We ran r2SCAN with HSE06 band edges on a Hg antisite on the Rh site (Hg_Rh) in HgRh2Se4 in Fd-3m (remark: further charges may be stable) and found that its (+1/-1) transition level above the valence band is 0.26 eV and its (+1/-1) transition level below the conduction band is 0.69 eV.